Calculated properties

Calculations on a substitutional Ni impurity at the Mg site in CdMg₂S₂Se [Cmc2₁, orthorhombic] with HSE06 yield a trap level E_t − E_v (0/1+) of 0.25 eV, a trap depth E_c − E_t (0/1+) of 3.19 eV, a trap level E_t − E_v (1-/0) of 2.79 eV and a trap depth E_c − E_t (1-/0) of 0.65 eV.